First-principles data

CsK2YNb2O8 (space group P3m1); DFT-r2SCAN; strain at the best match to 4H-SiC(0001) that keeps its symmetry 0.8 %; smallest cell that fits 4H-SiC(0001) within 2% 33 Å²; strain at the best simple match to 4H-SiC(0001) that keeps its symmetry 0.8 %; strain at the best simple match to 4H-SiC(0001) 0.8 %